We ran DFT (r2SCAN) on monoclinic Sr3CuIrO6 [C2/c, monoclinic] and found that its modulus of rigidity (G) is 53.4 GPa, its Young's modulus E is 138 GPa, its Poisson coefficient is 0.29, its calculated density is 6.73 g/cm³, its bulk modulus B is 110 GPa and its A^U is 0.25.

We ran DFT (r2SCAN) on TaPd8 [I4/mmm] and found that its Ta 5d contribution to N(EF) in states per eV per Ta atom is 0.32 and its Pd 4d contribution to N(EF) in states per eV per Pd atom is 0.56.

We ran DFT (r2SCAN) on tetragonal YNiSiC [P4/nmm, tetragonal] and found that its L* is 70, its a* (CIELAB colour) is -3, its b* (CIELAB color) is 2 and its CIELAB chroma C* is 4.

When the Pt3Sn(111)/1L WSe2 contact is calculated with r2SCAN+rVV10, the rigid work of separation is 0.782 J m-2, the sheet-to-surface distance is 2.769 Å, the contact work function is 5.253 eV and the vacuum-level shift ΔE_vac upon sheet adsorption is -0.787 eV.

We ran r2SCAN+U on Mg14NiCrO16 [Pmmm] and found that its stiffness matrix element C44 is 140 GPa, its stiffness matrix element C55 is 140 GPa and its stiffness matrix element C66 is 150 GPa.

We ran DFT (r2SCAN) on cubic ZrCoNi4 [F-43m, cubic] and found that its average volume per atom is 12 Å^3/atom.

When the (110) face of tetragonal Ca3Mn2Si3O12 [I41/a, tetragonal] (top layer half a layer of O, then Mn4O4, from the bulk band edges) is calculated with r2SCAN+U, the surface EA is 4.4 eV.

When La2Pd2Bi [P4/mbm] is calculated with r2SCAN+rVV10, the number of electrons in occupied 6s states per Bi atom is 1.6, the Bi 6s-band center vs. EF (occupied states) is -10.98 eV, the number of electrons in occupied 6p states per Bi atom is 3.5 and the Bi 6p-band center vs. EF (occupied states) is -2.59 eV.

When rhombohedral TlSrF3 [R3c, rhombohedral] is calculated with DFT (r2SCAN), the average volume per atom is 20 Å^3/atom.

When the (110) face of C11b Zr2Cu (6.8 Å film) is calculated with DFT-PBEsol, the vacuum work function is 3.9 eV.

We ran DFT (r2SCAN) on HfPdAg [C2/m] and found that its principal component of the electric field gradient at the hafnium site is 2.31 ×10²¹ V/m², its ηQ(Hf) is 0.61, its magnitude of CQ(Hf) is 188 MHz, its highest ν_NQR(Hf) is 38.8 MHz, its principal component of the electric field gradient at the palladium site is -6.78 ×10²¹ V/m² and its ηQ(Pd) is 0.12.

When Heusler Co2HfAl (double counting: fixed, bands: r2scan, kelvin: 600) is calculated with r2SCAN+DMFT at 600 K with a fixed double counting, the magnetic-ion share of the DMFT DOS at the gap edge where that share is smaller (0 if gapless or if a wide band sets the gap) is 0.00 %.

We ran B3LYP on monoclinic SnHf2SiO8 [C2/m, monoclinic] and found that its computed direct gap Eg,dir is 3.897 eV.

We ran DFT (r2SCAN) on AlVO4 [C2/m] and found that its calculated density is 3.70 g/cm³, its energy relative to competing phases is 11 meV atom⁻¹ and its cohesive energy (E_coh) is 6.12 eV atom⁻¹.

When tetragonal Rb3Pb2Br5Cl2 [I4/mmm, tetragonal] is calculated with r2SCAN+rVV10, the shortest Pb–Cl distance is 2.76 Å, the shortest Pb–Br distance is 2.94 Å, the shortest Rb–Cl distance is 3.14 Å and the shortest Rb–Br distance is 3.66 Å.

When Cs4Pa3Si4O17 [C2/m] is calculated with hybrid DFT (HSE06), the maximum absolute site-projected moment within Pa spheres is 0.38 Bohr magnetons.

When a H interstitial defect (H(i)) in orthorhombic Rb2CuTaSe4 [Fddd, orthorhombic] is calculated with r2SCAN+rVV10 with HSE06 band edges, the no. of unpaired e⁻ (charge +1) is 0.00, the no. of unpaired e⁻ (charge 0) is 1 and the no. of unpaired e⁻ (charge -1) is 0.00.

We ran DFT (r2SCAN) on trigonal MgBe2N2 [P-3m1, trigonal] and found that its average electron effective mass is 0.61 m₀.

When a vacancy on the Cu sublattice (VCu) in tetragonal CuInSiS4 [I-4, tetragonal] is calculated with r2SCAN with HSE06 band edges (remark: further charges may be stable), the no. of unpaired e⁻ (charge 0) is 1 and the no. of unpaired e⁻ (charge -1) is 0.00.

We ran DFT (r2SCAN) on rhombohedral Y8GeP3Se4 [R-3m, rhombohedral] and found that its ρλ figure of merit along the worst transport axis is 25.0 ×10⁻¹⁶ Ω m².

We ran DFT (r2SCAN) on K4Al3Si3O12Cl [P-43n] (at 300 K) and found that its median free path of the heat carriers is 23 nm, its v_median of heat-carrying phonons is 3.2 km/s and its median lifetime of the phonons responsible for heat conduction is 8.7 ps.

We ran hybrid DFT (HSE06) on dysprosium on the copper site in CuGa2AsSe2 [No. 119] (remark: further charges may be stable; 4f levels left out) and found that its (+2/+1) CTL above the VBM is 0.85 eV, its (+2/+1) CTL below the CBM is 0.03 eV, its (+1/0) CTL above the VBM is 0.89 eV and its (+1/0) CTL below the CBM is 0.00 eV.

When tetragonal Sc9ZrIn2 [P4/mmm, tetragonal] is calculated with DFT (r2SCAN), the shortest Sc–Sc bond length is 3.17 Å, the shortest Sc–In distance is 3.20 Å and the shortest Sc–Zr distance is 3.22 Å.

We ran DFT (r2SCAN) on orthorhombic SrYGa [Cmcm, orthorhombic] and found that its principal component of the electric field gradient at the gallium site is -4.81 ×10²¹ V/m², its ηQ(Ga) is 0.03, its magnitude of CQ(Ga) is 19.9 MHz and its highest ν_NQR(Ga) is 9.94 MHz.